Computed values

At the DFT-PBEsol level, V3Au2 (I4/mmm) shows a cell volume V of 145.2 Å³ and a number of formula units Z of 2.